| Crystal | Space group | Method | Result |
|---|---|---|---|
| RuCs2Cl4F2 | No. 139 | r2SCAN+rVV10 | mean combined spin moment of each Ru atom and the polarization it induces 2 μ_B |
| NaNd2IrO6 | P21/c | DFT (r2SCAN) | mean combined spin moment of each Ir atom and the polarization it induces 2 μ_B |